Within HSE06, PdCo3SiGe3(010) surface [Cm, #8] (7.1 Å film) is found to have a workfunction of 4.77 eV.
The (10-14) facet of barium aluminum germanide (Ba4Al3Ge5) [P-6m2, #187] (terminated by Al2Ge2 over 4 Ba) was studied in r2SCAN, where its workfunction equals 3.22 eV.
Within PBEsol, the (10-10) facet of Mg5Bi intermetallic [P-62m, #189] (14.4 Å film) is found to have a workfunction of 3.52 eV.
Within r2SCAN, the (203) facet of Ta5Nb4Ni28 intermetallic [C2/m, #12] (no spin) is found to have a workfunction of 4.17 eV.
Within r²SCAN+rVV10, the (221) facet of barium bismuth oxide (Ba6Bi3O) [Cmc2_1, #36] (terminated by Ba over 2 Ba) is found to have a workfunction of 2.21 eV.
Within r2SCAN, L21 Co2VSi(111) surface (terminated by a half layer of Si over Co) is found to have a workfunction of 4.84 eV.
Within r2SCAN, Y2SiTe(100) surface [I4_1/amd, #141] is found to have a workfunction of 3.89 eV.
The (010) facet of potassium ruthenium lead oxide (KRuPb2O6) [P2_1/c, #14] (9.4 Å film) was studied in PBEsol, where its workfunction equals 4.97 eV.
Within r2SCAN, the (001) surface of Ta3Te2 [I4/mmm] is found to have a workfunction of 3.71 eV.
Within r²SCAN+rVV10, the (105) surface of BaCdSb2 [I4/mmm] (ending in Cd over Sb) is found to have a workfunction of 3.14 eV.
Within SOGGA, the (100) facet of Nb8Au intermetallic [I4/mmm, #139] (4.8 Å film) is found to have a workfunction of 3.66 eV.
The (100) facet of MnCo3 intermetallic [Immm, #71] was studied in r2SCAN, where its workfunction equals 3.81 eV.
Within PBEsol, the (001) facet of IrAl2 intermetallic [Cmcm, #63] (23.1 Å film) is found to have a workfunction of 4.27 eV.
Within r2SCAN, AgPSe(010) surface [Pnma, #62] (terminated by a half layer of AgPSe over AgPSe) is found to have a workfunction of 5.27 eV.
The (010) surface of Sc4ZrP5 [Immm] was studied in r2SCAN, where its workfunction equals 3.99 eV.
Within r2SCAN, the (10-10) facet of HfMn6Sn6 intermetallic [P6/mmm, #191] (terminated by a half layer of Sn over HfMn2Sn2) is found to have a workfunction of 4.34 eV.
Within r2SCAN, orthorhombic Mo2C(010) surface (terminated by Mo2C over Mo2C) is found to have a workfunction of 4.11 eV. Measurements on Mo2C (phase not stated) find a work function of 4.74 eV.
Within r2SCAN, a (11-20)-oriented film of calcium nickel silicide (CaNiSi2) (about 8 Å thick (on the ordered crystal's own axes)) is found to have a workfunction of 3.93 eV.
The (310) facet of tantalum silicide (Ta2Si) [I4/mcm, #140] was studied in r2SCAN, where its workfunction equals 4.25 eV.
Within r2SCAN, the (102) facet of zirconium nickel phosphide (Zr2Ni3P3) [Pnma, #62] (no spin) is found to have a workfunction of 3.85 eV.
The (110) facet of La5Au intermetallic [P4/mmm, #123] (10.5 Å film) was studied in r2SCAN, where its workfunction equals 2.83 eV.
Within PBEsol, the (100) facet of lanthanum palladium nickel antimonide (LaPdNiSb2) [P4/nmm, #129] (9.1 Å film) is found to have a workfunction of 4.09 eV.
CaSc2O3F(130) surface [Cmcm, #63] was studied in PBEsol, where its workfunction equals 2.39 eV.
Within r²SCAN+SOC, the (11-20) surface of SrAu2Cu [R-3m] (11.1 Å film) is found to have a workfunction of 3.66 eV.